First-principles data

When monoclinic K1 Lu1 O7 P2 [#14] is calculated with HSE06, the calculated band-gap energy is 6.93 eV. When rhombohedral In7 Te10 [#155] is calculated with HSE06+D3, the calculated band-gap energy is 1.71 eV.